Computed values

At the r2SCAN meta-GGA level, Ni6PtSi (space group Fm-3m) shows a net magnetic moment of 3.53 μB per formula unit.

At the r2SCAN+rVV10 level, BaPbZr2S6 (space group P21/m) shows a total magnetic moment of 0.00 μB/formula unit.